First-principles data

Calculations on ZrTaGa (P4/nmm, tetragonal) with r2SCAN yield an electronic DOS at the Fermi energy of 0.78 per eV per atom.